compound	symmetry	measured	theory	vibrational entropy (50 K) [J/(mol K)]	vibrational entropy (100 K) [J/(mol K)]	vibrational entropy (200 K) [J/(mol K)]	vibrational entropy (298 K) [J/(mol K)]	vibrational entropy (600 K) [J/(mol K)]	vibrational entropy (1000 K) [J/(mol K)]
CsRb3Se2	Pmc21	-	r2SCAN+rVV10	79.2	163.2	261.0	319.8	423.6	499.8
PrCo(CN)6	P63/mmc	-	DFT (r2SCAN)	32	95	204	293	479	633
LaPO4	P21/c	standard entropy 108.7 J/(mol K) (monazite, 298 K)	DFT (r2SCAN)	7.2	29.4	73.2	109.8	192.0	261.6
SrCa8As6	R-3	-	r2SCAN+rVV10	60	192	402	540	795	984
dicalcium cuprate (Ca2CuO3)	Immm	-	DFT (r2SCAN)	4.2	24.6	78.6	123.6	217.8	291.6
Cu3SbS4	Pmn21	Cu3SbS4 (I-42m): standard entropy 298 J/(mol K) (298 K, EMF)	DFT (r2SCAN)	32.8	92.8	192.8	263.2	396.8	497.6
ZrSeS	P3m1	-	r2SCAN+rVV10	10.2	31.5	69.6	96.3	146.4	184.2
Rb2NaCrF6	Fm-3m	-	r2SCAN+U	27	90	201	283	444	569